Task: estimate the HSE06 with independent particles, at long wavelengths result for AgYO2 in R-3m (wavelength: 193).
Answer: n(0) (HSE06, IPA) 2.01 and zero-frequency IPA birefringence from the HSE06 band structure 0.063